First-principles data

| Crystal | Symmetry | Functional | Remark | Result |
|---|---|---|---|---|
| orthorhombic Ca2Ge | - | DFT (r2SCAN) | - | high-frequency edge of the phonon DOS 242 cm^-1; average phonon frequency ⟨ω⟩ 145 cm^-1; first-moment Debye temperature 278 K; widest gap in the phonon density of states 0 cm^-1; zero-point vibrational energy 27.0 meV/atom; constant-volume specific heat (Cv, 298 K) 0.468 kJ/(kg K) |
| AgVTeO6 | P-31c, No. 163 | DFT (r2SCAN) | has imaginary modes; may be too low, without LO-TO splitting | high-frequency edge of the phonon DOS 713 cm^-1 |
| CaTaF7 | P2_1/m, No. 11 | DFT (r2SCAN) | - | high-frequency edge of the phonon DOS 670 cm^-1; highest zone-center longitudinal optical phonon frequency 669 cm^-1; average phonon frequency ⟨ω⟩ 299 cm^-1; first-moment Debye temperature 574 K; widest gap in the phonon density of states 26 cm^-1; zero-point vibrational energy 55.6 meV/atom |
| RbSeF5 | Pnma | DFT (r2SCAN) | - | high-frequency edge of the phonon DOS 662 cm^-1; highest zone-center longitudinal optical phonon frequency 662 cm^-1; average phonon frequency ⟨ω⟩ 248 cm^-1; first-moment Debye temperature 476 K; widest gap in the phonon density of states 66 cm^-1; zero-point vibrational energy 46.2 meV/atom |
| MgCo2S4 | Fd-3m, No. 227 | DFT (r2SCAN) | - | high-frequency edge of the phonon DOS 440 cm^-1; average phonon frequency ⟨ω⟩ 279 cm^-1; first-moment Debye temperature 535 K; widest gap in the phonon density of states 15 cm^-1; zero-point vibrational energy 51.8 meV/atom; constant-volume specific heat (Cv, 298 K) 0.550 kJ/(kg K) |
| BaV2O2F8 | P-1 | r2SCAN+rVV10 | - | high-frequency edge of the phonon DOS 1122 cm^-1; highest zone-center longitudinal optical phonon frequency 1122 cm^-1; average phonon frequency ⟨ω⟩ 332 cm^-1; first-moment Debye temperature 637 K; widest gap in the phonon density of states 330 cm^-1; zero-point vibrational energy 61.8 meV/atom |
| Hg3VS2F6 | C2/m, No. 12 | r2SCAN+U+rVV10 | - | high-frequency edge of the phonon DOS 663 cm^-1; highest zone-center longitudinal optical phonon frequency 663 cm^-1; average phonon frequency ⟨ω⟩ 237 cm^-1; first-moment Debye temperature 455 K; widest gap in the phonon density of states 62 cm^-1; zero-point vibrational energy 44.1 meV/atom |
| SrCaTeSe | R3m | r2SCAN+rVV10 | - | high-frequency edge of the phonon DOS 235 cm^-1; highest zone-center longitudinal optical phonon frequency 235 cm^-1; average phonon frequency ⟨ω⟩ 123 cm^-1; first-moment Debye temperature 236 K; widest gap in the phonon density of states 0 cm^-1; zero-point vibrational energy 22.9 meV/atom |
| Ba2Zn2SbAsF2 | P4mm, No. 99 | DFT (r2SCAN) | may be too low, without LO-TO splitting | high-frequency edge of the phonon DOS 309 cm^-1 |
| KLiTiF6 | P312, No. 149 | DFT (r2SCAN) | - | high-frequency edge of the phonon DOS 704 cm^-1; highest zone-center longitudinal optical phonon frequency 704 cm^-1; average phonon frequency ⟨ω⟩ 283 cm^-1; first-moment Debye temperature 543 K; widest gap in the phonon density of states 59 cm^-1; zero-point vibrational energy 52.7 meV/atom |
| BaCu2Te2 | Pnma | r2SCAN+rVV10 | - | high-frequency edge of the phonon DOS 174 cm^-1; highest zone-center longitudinal optical phonon frequency 173 cm^-1; average phonon frequency ⟨ω⟩ 103 cm^-1; first-moment Debye temperature 197 K; widest gap in the phonon density of states 0 cm^-1; zero-point vibrational energy 19.1 meV/atom |
| poitevinite (CuSO4·H2O) | - | DFT (r2SCAN) | - | high-frequency edge of the phonon DOS 3496 cm^-1; highest zone-center longitudinal optical phonon frequency 3496 cm^-1; average phonon frequency ⟨ω⟩ 754 cm^-1; first-moment Debye temperature 1446 K; widest gap in the phonon density of states 1651 cm^-1; zero-point vibrational energy 140.2 meV/atom |
| TiTaAl | P6_3/mmc, No. 194 | DFT (r2SCAN) | - | high-frequency edge of the phonon DOS 375 cm^-1; average phonon frequency ⟨ω⟩ 224 cm^-1; first-moment Debye temperature 430 K; widest gap in the phonon density of states 26 cm^-1; zero-point vibrational energy 41.7 meV/atom; constant-volume specific heat (Cv, 298 K) 0.262 kJ/(kg K) |
| MgCN2 | P63/mmc | DFT (r2SCAN) | - | high-frequency edge of the phonon DOS 2286 cm^-1; average phonon frequency ⟨ω⟩ 597 cm^-1; first-moment Debye temperature 1146 K; widest gap in the phonon density of states 706 cm^-1; zero-point vibrational energy 111.1 meV/atom; constant-volume specific heat (Cv, 298 K) 0.991 kJ/(kg K) |
| InSb2Se3 | P-3m1, No. 164 | r2SCAN+rVV10 | may be too low, without LO-TO splitting | high-frequency edge of the phonon DOS 206 cm^-1 |
| Sr2FeScO5 | Cmc2_1, No. 36 | r2SCAN+U | - | high-frequency edge of the phonon DOS 678 cm^-1; highest zone-center longitudinal optical phonon frequency 670 cm^-1; average phonon frequency ⟨ω⟩ 308 cm^-1; first-moment Debye temperature 590 K; widest gap in the phonon density of states 11 cm^-1; zero-point vibrational energy 57.2 meV/atom |
| Ca2ZrTiSi2O10 | P-1, No. 2 | DFT (r2SCAN) | - | high-frequency edge of the phonon DOS 1048 cm^-1; highest zone-center longitudinal optical phonon frequency 1028 cm^-1; average phonon frequency ⟨ω⟩ 426 cm^-1; first-moment Debye temperature 818 K; widest gap in the phonon density of states 59 cm^-1; zero-point vibrational energy 79.3 meV/atom |
| Ca3NbN3 | Cmcm | DFT (r2SCAN) | - | high-frequency edge of the phonon DOS 773 cm^-1; average phonon frequency ⟨ω⟩ 298 cm^-1; first-moment Debye temperature 572 K; widest gap in the phonon density of states 136 cm^-1; zero-point vibrational energy 55.5 meV/atom; constant-volume specific heat (Cv, 298 K) 0.565 kJ/(kg K) |
| Ca2MgO3 | P-3m1, No. 164 | DFT (r2SCAN) | - | high-frequency edge of the phonon DOS 613 cm^-1; highest zone-center longitudinal optical phonon frequency 613 cm^-1; average phonon frequency ⟨ω⟩ 318 cm^-1; first-moment Debye temperature 611 K; widest gap in the phonon density of states 0 cm^-1; zero-point vibrational energy 59.2 meV/atom |
| Ba2SrO3 | P-3m1, No. 164 | DFT (r2SCAN) | - | high-frequency edge of the phonon DOS 427 cm^-1; highest zone-center longitudinal optical phonon frequency 427 cm^-1; average phonon frequency ⟨ω⟩ 178 cm^-1; first-moment Debye temperature 342 K; widest gap in the phonon density of states 0 cm^-1; zero-point vibrational energy 33.1 meV/atom |
| MnSnSb2O8 | Cmmm | r2SCAN+U | may be too low, without LO-TO splitting | high-frequency edge of the phonon DOS 777 cm^-1 |
| In2AlAsSe3 | Cm, No. 8 | r2SCAN+rVV10 | - | high-frequency edge of the phonon DOS 429 cm^-1; highest zone-center longitudinal optical phonon frequency 429 cm^-1; average phonon frequency ⟨ω⟩ 164 cm^-1; first-moment Debye temperature 315 K; widest gap in the phonon density of states 63 cm^-1; zero-point vibrational energy 30.5 meV/atom |
| CaMg2Au | Cmcm, No. 63 | DFT (r2SCAN) | - | high-frequency edge of the phonon DOS 258 cm^-1; average phonon frequency ⟨ω⟩ 153 cm^-1; first-moment Debye temperature 293 K; widest gap in the phonon density of states 12 cm^-1; zero-point vibrational energy 28.4 meV/atom; constant-volume specific heat (Cv, 298 K) 0.331 kJ/(kg K) |
| Fr2Ag2ZrSe4 | C222, No. 21 | r2SCAN+rVV10 | - | high-frequency edge of the phonon DOS 284 cm^-1; highest zone-center longitudinal optical phonon frequency 284 cm^-1; average phonon frequency ⟨ω⟩ 109 cm^-1; first-moment Debye temperature 209 K; widest gap in the phonon density of states 58 cm^-1; zero-point vibrational energy 20.3 meV/atom |